[r²SCAN] AlB2-type TiB₂ (space group #191), +2.4% [1-100] uniaxial strain: lowest optical phonon at the zone centre (negative if imaginary) = 496.1 cm⁻¹, electron-phonon coupling constant λ = 0.124, electrons' mean free path at 300 K = 37.61 nm
[PBEsol] AgScSe₂ (space group #164), ε_biax = -0.75% in the (0001) plane: lowest optical phonon at the zone centre (negative if imaginary) = 64.64 cm⁻¹, mean lattice thermal conductivity at 300 K = 1.281 W/(m K), lattice thermal conductivity across the c axis at 300 K = 1.423 W/(m K), lattice thermal conductivity along the c axis at 300 K = 0.996 W/(m K), mean lattice thermal conductivity at 300 K with a single isotope of each element = 1.283 W/(m K)
[SevenNet-l3i5 (machine-learned potential)] D022 Al₃Ti, ε_biax = +0.75% in the (001) plane: lowest optical phonon at the zone centre (negative if imaginary) = 172.9 cm⁻¹
[PBEsol] ZnNaAs (space group #129), ε_biax = -0.75% in the (001) plane: lowest optical phonon at the zone centre (negative if imaginary) = 64.15 cm⁻¹, mean lattice thermal conductivity at 300 K = 2.689 W/(m K), lattice thermal conductivity across the c axis at 300 K = 3.230 W/(m K), lattice thermal conductivity along the c axis at 300 K = 1.608 W/(m K), mean lattice thermal conductivity at 300 K with a single isotope of each element = 2.702 W/(m K)
[PET-OMAD-S (machine-learned potential)] tetragonal InAgS₂: lowest optical phonon at the zone centre (negative if imaginary) = 34.34 cm⁻¹
[PBEsol] In₃GaN₄ (space group #166): lowest optical phonon at the zone centre (negative if imaginary) = 86.11 cm⁻¹
[MACE-MPA-0 (machine-learned potential)] GeSi2 (space group I-4m2), +0.5% biaxial strain in the (001) plane: lowest optical phonon at the zone centre (negative if imaginary) = 105.3 cm⁻¹
[PBEsol] GaBP2 (space group P3m1): lowest optical phonon at the zone centre (negative if imaginary) = 114.3 cm⁻¹
[r²SCAN] L10 CuNi: lowest optical phonon at the zone centre (negative if imaginary) = 197.3 cm⁻¹, resistivity from phonons at 300 K (in the basal plane) = 3.942 μΩ cm, resistivity from phonons at 300 K (along c) = 4.210 μΩ cm, electron-phonon coupling constant λ = 0.139, electrons' mean free path at 300 K = 19.20 nm
[PBEsol] Al₂BAs₃ (space group #119), ε_biax = -1.5% in the (110) plane: lowest optical phonon at the zone centre (negative if imaginary) = 76.27 cm⁻¹, mean lattice thermal conductivity at 300 K = 37.20 W/(m K), lattice thermal conductivity across the c axis at 300 K = 43.95 W/(m K), mean lattice thermal conductivity at 300 K with a single isotope of each element = 37.58 W/(m K)
[PBE] anti-NiAs-type NbN, ε_biax = -2% in the (0001) plane: lowest optical phonon at the zone centre (negative if imaginary) = 183.9 cm⁻¹
[LDA] β-Sn, pressure: 2 GPa: lowest optical phonon at the zone centre (negative if imaginary) = 47.83 cm⁻¹